Computed values

Q: What does r2SCAN give for BaSr2FeO5(0 1 3) in Immm (top layer half a layer of FeO, then O)?
A: The displacement of surface oxygen atoms away from the middle of the slab is -0.06 Å and the displacement of surface iron atoms away from the middle of the slab is -0.33 Å.

Q: What does r2SCAN give for TaNiPd2 in I4/mmm?
A: The imaginary part of the interband dielectric function at 3 eV is 28 and the imaginary part of the interband dielectric function at 5 eV is 9.0.

Task: estimate the r2SCAN with HSE06 band edges result for a Ba vacancy defect (Vac_{Ba}) in Ba2GeO4 in P2_1/c (site 4e at 0.32 0.66 0.58).
Answer: number of singly occupied orbitals in the +2 charge state 0.00, number of singly occupied orbitals in the 0 charge state 0.00, number of singly occupied orbitals in the -1 charge state 1 and number of singly occupied orbitals in the -2 charge state 0.00

Q: What does r2SCAN give for La6Ru2Ga in C2/m?
A: The average QTAIM charge of La is 0.83 e, the average QTAIM charge of Ru is -1.60 e and the average QTAIM charge of Ga is -1.74 e.

Q: What does r2SCAN give for RaMgPH in P3m1?
A: The effective mass of electrons is 0.43 mₑ.

Task: estimate the r2SCAN+U+rVV10 result for TlIn2TiBr6 in P-1.
Answer: net magnetic moment μ 0.1 μB/atom

Task: estimate the r2SCAN + SOC result for CdSnSbP in I212121 (remark: The undoped crystal's own electrons and holes change the coefficient by 10 μV/K or more up to 10¹⁸ per cm³ at 300 K, up to 10¹⁹ at 600 K and up to 10²⁰ at 900 K, and the second set's often at heavier doping and lower temperature too. Those values, of which some even have their sign reversed, hang on the gap, and on giving electrons and holes the same relaxation time. r2SCAN usually makes a gap too narrow. HSE06 gives these bands a gap of 0.28 eV).
Answer: ratio of electrical conductivity to relaxation time at 300 K without doping 0.27 ×10¹⁸ per Ω m s, ratio of electrical conductivity to relaxation time at 600 K without doping 0.85 ×10¹⁸ per Ω m s and ratio of electrical conductivity to relaxation time at 900 K without doping 1.8 ×10¹⁸ per Ω m s

Task: estimate the r2SCAN+rVV10, against HSE06's band edges result for the S interstitial (S_{i}) in Ba7Bi4O in C2/m.
Answer: energy of the defect's acceptor level (E_VBM = 0) 0.34 eV and deepest defect level measured from the nearest band edge 0.34 eV

Q: What does linear response in r2SCAN give for Pd3CuGa4 in R3?
A: The e-ph coupling parameter λ from the r²SCAN meta-GGA is 0.23.

Q: What does r2SCAN+rVV10 give for C13H17BrCl2N2OPtS in P-1?
A: The distance between the nearest hydrogen and carbon atoms is 1.07 Å, the nearest-neighbour spacing d(C–C) is 1.35 Å, the distance between the nearest nitrogen and carbon atoms is 1.35 Å, the distance between the nearest oxygen and sulfur atoms is 1.47 Å, the distance between the nearest carbon and bromine atoms is 1.91 Å and the distance between the nearest platinum and carbon atoms is 1.98 Å.

Task: estimate the HSE06 result for the (110) surface of Ta5W3 in P4/mmm (11.4 Å film).
Answer: work function Φ 4.9 eV

Q: What does r2SCAN shifted to the HSE06 gap give for Sr2NbWN5 in Cmc2_1?
A: The refractive index n (λ → ∞) is 2.53, the high-frequency dielectric constant ε∞ is 6.40, the n(589 nm) is 2.68, the birefringence Δn at long wavelengths is 0.294, the birefringence at 589 nm is 0.386 and the Abbe coefficient is 12.